AlNa6As3 [P6_3/m] | r²SCAN | net moment: 0.00 μB/atom
Ag2Co3P4O14 [P-1] | r²SCAN+U | net moment: 0.00 μB/atom
BaSrHfSnO6 [F-43m] | r²SCAN | net moment: 0.00 μB/atom
CaHfN2 [R-3m] | r²SCAN+rVV10 | net moment: 0.00 μB/atom
V2FeNaO7 [C2] | r²SCAN+U | net moment: 0.00 μB/atom
RbNbTe2 [P63/mmc] | r²SCAN | net moment: 0.00 μB/atom
Pa3ScK4Te8 [R-3m] | r²SCAN+rVV10 | net moment: 0.00 μB/atom
FeCuI2Cl2 [C2] | r²SCAN+U+rVV10 | net moment: 0.00 μB/atom
TaPtTe3 [P3] | r²SCAN+rVV10 | net moment: 0.00 μB/atom
AuCu2Cl6 [C2/c] | r²SCAN+U+rVV10 | net moment: 0.11 μB/atom
CrZrSi4C6 [Pmm2], -3% uniaxial strain along [001] | r²SCAN-L | net moment: 0.15 μB/atom
CuFe7 [Fm-3m] | HSE | net moment: 2.67 μB/atom
ZnIr6Fe [P4/mmm] | r²SCAN | net moment: 0.00 μB/atom
MoSrF6 [I4/m], +2% uniaxial strain along [110] | optB88-vdW | net moment: 0.25 μB/atom
AlFeCoO4 [P4_122] | r²SCAN+U | net moment: 0.29 μB/atom; vs measured: AlFeCoO4 (spinel, Fd-3m): saturation moment per atom 0.133 μB (0 K)
K3TlF6 [P21/c] | r²SCAN+rVV10 | net moment: 0.00 μB/atom
Sc9Te2 [Cmc2_1] | r²SCAN | net moment: 0.01 μB/atom
Fe3Si4 [C2/m], spins ferromagnetic | r²SCAN | net moment: 0.74 μB/atom
Y8Ge5S [I-4] | r²SCAN | net moment: 0.14 μB/atom
PbMoF6 [I4/m] | PBEsol+SOC | net moment: 0.25 μB/atom
TaHfC2 [I4_1/amd] | r²SCAN | net moment: 0.00 μB/atom
Al2CuAsSe2 [I-4m2] | r²SCAN+rVV10 | net moment: 0.00 μB/atom
MnOF2 [P21/c] | r²SCAN | net moment: 0.00 μB/atom
Cu2Fe3Ni3 [Cmmm] | GGA-PBEsol | net moment: 1.24 μB/atom
Mn2PbI8 [C2/m] | r²SCAN+U+rVV10 | net moment: 0.00 μB/atom
SnGa16Mg7Te16Se16 [C2] | HSEsol | net moment: 0.00 μB/atom
Pd2Fe6LaNaSb24 [R-3] | GGA-PBEsol | net moment: 0.00 μB/atom
FeCa3O4 [Cm] | r²SCAN (remark: the magnetic order is undecided) | net moment: 0.00 μB/atom
CH [Pnma] | r²SCAN+rVV10 | net moment: 0.00 μB/atom
SnInPt4Ir2 [P4/mmm] | r²SCAN | net moment: 0.00 μB/atom
In4Au2Sc5 [Pbam] | r²SCAN | net moment: 0.00 μB/atom
PtSr3N2S2 [P2_1/c] | r²SCAN | net moment: 0.01 μB/atom